When a-Sb–Te–Se (18 at.% Sb, 76 at.% Te and 6 at.% Se) is calculated with r2SCAN with HSE06's shift (remark: a learned potential made the glass), the RI at 1550 nm is 5.493.

When a-Ge–Te–Se–S (49 at.% Ge, 17 at.% Te, 29 at.% Se and 5 at.% S) is calculated with r2SCAN with HSE06's shift (remark: a learned potential made the glass), the RI at 1550 nm is 4.082.

We ran r2SCAN with HSE06's shift on a-Ge–Si–Te (24 at.% Ge, 36 at.% Si and 40 at.% Te) (remark: a learned potential made the glass) and found that its RI at 1550 nm is 3.967.

We ran r2SCAN with HSE06's shift on a-Ge–Te–Se (23 at.% Ge, 44 at.% Te and 33 at.% Se) (remark: a learned potential made the glass) and found that its RI at 1550 nm is 3.589.

When amorphous Sb12Te78S10 is calculated with r2SCAN with HSE06's shift (remark: a learned potential made the glass), the RI at 1550 nm is 4.749.

When a-Ge–Te–Se–S (21 at.% Ge, 46 at.% Te, 8 at.% Se and 25 at.% S) is calculated with r2SCAN with HSE06's shift (remark: a learned potential made the glass), the RI at 1550 nm is 3.281.

When a-Ge–As–Te–Se (18 at.% Ge, 23 at.% As, 7 at.% Te and 52 at.% Se) is calculated with r2SCAN with HSE06's shift (remark: a learned potential made the glass), the RI at 1550 nm is 2.862.

When amorphous Ge32As13Se45S10 is calculated with r2SCAN with HSE06's shift (remark: a learned potential made the glass), the RI at 1550 nm is 2.791.